DFT-PBEsol gives MnAgCuSiS4 (I-4) a conventional cell volume of 305.0 Å³ and a number of formula units Z of 2.

DFT (LDA) gives TaZrWSi6 (Fmm2) a conventional cell volume (Z = 4) of 517.8 Å³.

rev-vdW-DF2 gives bcc Sn (Im-3m) a conventional cell volume (2 atoms) of 54.41 Å³.

DFT-r2SCAN predicts that rock-salt CsCl (Fm-3m) has a conventional cell volume of 343.4 Å³ and a number of atoms in the cell of 8.

PBE+U predicts that Zn2CoSe2O9 (P21/m) has a conventional cell volume of 395.6 Å³ and a number of formula units Z of 2.

r2SCAN+U gives In2NiGeO6 (R3) a conventional cell volume (hexagonal axes) of 328.8 Å³ and a number of formula units Z of 3.

PET-OMAD-S (machine-learned potential) gives lanthanum platinum silver germanide (La2PtAgGe2) (P-6m2) a conventional cell volume (6 atoms) of 134.7 Å³.

r2SCAN+rVV10 gives HgSiSbH (P3m1) a conventional cell volume (4 atoms) of 104.8 Å³ and a volume per atom of 26.20 Å³.

DFT-r2SCAN gives tantalum zirconium nitride (TaZrN2) (Pmc21) a conventional cell volume of 110.5 Å³, a number of atoms in the cell of 8 and a volume per atom of 13.81 Å³.

r2SCAN+rVV10 predicts that C19H16O3 (P-1) has a conventional cell volume of 677.2 Å³ and a number of formula units Z of 2.

r2SCAN+D3(BJ) gives TaS2 (R-3m) a conventional cell volume (hexagonal axes) of 351.9 Å³, a number of atoms in the cell of 18 and a volume per atom of 19.55 Å³.

DFT-r2SCAN predicts that LaZn intermetallic (Pm-3m) has a conventional cell volume of 53.08 Å³ and a number of formula units Z of 1.

PET-MAD-S 1.6 (machine-learned potential) predicts that barium lithium arsenide (BaLiAs) (Cmcm) has a conventional cell volume (Z = 4) of 376.1 Å³.

r2SCAN+rVV10 gives Al(SeO3)Br·6H2O (R3c) a conventional cell volume (hexagonal axes, Z = 6) of 1387 Å³ and a volume per atom of 9.630 Å³.

r2SCAN+rVV10 predicts that Hf4WSe5Te5 (P3m1) has a conventional cell volume of 403.9 Å³ and a number of formula units Z of 1.

r2SCAN+rVV10 predicts that tin rhenium telluride (SnReTe4) (P3m1) has a conventional cell volume (6 atoms) of 172.0 Å³.

DFT-PBEsol predicts that Pt2MnGa intermetallic (Fm-3m) has a conventional cell volume (16 atoms) of 230.4 Å³ and a volume per atom of 14.40 Å³.

DFT-r2SCAN predicts that magnesium indium nitride (Mg2InN) (P63/mmc) has a conventional cell volume of 143.7 Å³ and a number of atoms in the cell of 8.

DFT-r2SCAN predicts that LaSbS3 (P21/c) has a conventional cell volume of 544.8 Å³ and a number of atoms in the cell of 20.

rev-vdW-DF2 gives Sn2MoZrS4Se4 (P3m1) a conventional cell volume of 279.3 Å³ and a number of formula units Z of 1.

PBE+D3(BJ) gives rhombohedral molybdenum disulphide a conventional cell volume (hexagonal axes, Z = 3) of 154.5 Å³.

r2SCAN+D3(BJ) gives tantalum tungsten selenide (TaWSe4) (P-3m1) a conventional cell volume of 256.3 Å³ and a number of atoms in the cell of 12.

SCAN gives HfIr2Zn intermetallic (Fm-3m) a conventional cell volume (16 atoms) of 240.6 Å³.

PET-OMAD-S (machine-learned potential) predicts that calcium mercury hydride (Ca2HgH6) (I4/mmm) has a conventional cell volume (18 atoms) of 194.8 Å³.